ThCr2Si2-type PrCo2Si2 (I4/mmm) | DFT-r2SCAN | unit-cell volume (10 atoms): 157.2 Å³ | volume per atom: 15.72 Å³
rhombohedral In3Sc3Se8Ti (R-3m) | DFT-r2SCAN | unit-cell volume (hexagonal axes): 1168 Å³ | number of atoms in the cell: 45
orthorhombic TaB (tantalum monoboride) (Cmcm) | PET-OMAD-S (machine-learned potential) | unit-cell volume (Z = 4): 88.92 Å³ | volume per atom: 11.11 Å³
hexagonal CuLaSb (P6_3/mmc) | PET-OMat-S (machine-learned potential) | unit-cell volume: 148.7 Å³ | number of atoms in the cell: 6
orthorhombic LaRh2Sn4 (Pnma) | DFT-r2SCAN | unit-cell volume (28 atoms): 609.6 Å³
YNi4Sn6 (I-42m) | DFT-r2SCAN | unit-cell volume: 427.2 Å³ | number of atoms in the cell: 22
monoclinic Br2CsFSn (P2_1/m) | DFT (LDA) | unit-cell volume: 281.1 Å³ | number of atoms in the cell: 10
trigonal Cd3Hg5S6Se2 (P3m1) | DFT-r2SCAN | unit-cell volume: 426.3 Å³ | number of atoms in the cell: 16 | volume per atom: 26.65 Å³